Computed values

r²SCAN run on Be2Zn7As6 in P21 finished: shear elastic modulus = 38 GPa, Young's modulus of elasticity = 97 GPa
r²SCAN run on NaZnSb in P4/nmm finished: average Bader charge of Na = 0.83 e, average Bader charge of Zn = 0.31 e, average Bader charge of Sb = -1.14 e
PET-OMat-S+D3(BJ) (machine-learned potential) run on PbZn4Se5 in Imm2 finished: lowest q = 0 optical phonon frequency ν_opt (minus sign if imaginary) = 17.07 cm⁻¹
r2SCAN+rVV10 run on Cr2AlC (0001)/BaMg2Sb2 (0001) stack (remark: this method failed a lab check: work of separation) finished: work per unit area to separate the interface into two free surfaces = 2.40 J/m^2
r²SCAN run on Ca2Pd4SnSb3 in P-4m2 finished: interband ε_2 at 3 eV = 7.5, interband ε_2 at 5 eV = 6.8
HSE06 run on YbSiCl in P-3m1 finished: computed band-gap energy = 0.00 eV
r2SCAN+rVV10 run on Ir (110) contact to ML WSe2 finished: work per unit area to rigidly separate the interface = 1.315 J/m^2, vertical separation d_z at the interface = 2.371 Å, contact work function = 4.978 eV
r²SCAN run on Hf2Zr3Fe2 in C2/m finished: Fe-site μ_spin magnitude (incl. SOC) = 1.30 Bohr magnetons